Compound & Symmetry & Theory & Result \\
\hline
Ga$_2$Sc & #74 & r²SCAN & superconducting pairing gap 0.065 meV; London magnetic penetration depth 54 nm; ξ 1100 nm; renormalized Sommerfeld coefficient γ$_0$(1 + λ$_{ep}$) 5.4 mJ/(K² mol of formula units); spin-summed density of states at the Fermi energy 0.54 per eV per atom; intraband plasma frequency Ω$_p$ 4.4 eV \\
LaO$_6$TiV & #143 & r²SCAN & 15 component of the elastic stiffness tensor in Voigt notation -28.3 GPa \\
TlTiO(PO4) & Pnna & r²SCAN & energy separation between the two highest valence bands 0.04 eV \\
BBaNaO$_3$ & #12 & r²SCAN & r.m.s. amplitude of vibration of sodium parallel to the a axis at 298 K 0.105 Å; rms vibrational amplitude of Na in the b direction at 298 K 0.109 Å; Na c-axis RMS displacement at 298 K 0.120 Å; r.m.s. amplitude of vibration of barium parallel to the a axis at 298 K 0.080 Å; rms vibrational amplitude of Ba in the b direction at 298 K 0.089 Å; Ba c-axis RMS displacement at 298 K 0.100 Å \\
Br$_8$In$_2$SrU & #2 & HSE06 & calculated band gap 2.16 eV \\
Pd8In2Bi & C2/m & r²SCAN & heat of formation -0.39 eV/atom \\
Ni$_3$Si$_3$Y & #139 & r²SCAN & imaginary dielectric function ε$_2$ (interband only) at 3 eV 13; imaginary dielectric function ε$_2$ (interband only) at 5 eV 8.4 \\
I$_2$PtTe & #11 & r²SCAN+rVV10 & shear modulus of elasticity 15 GPa; Young's modulus E 39 GPa \\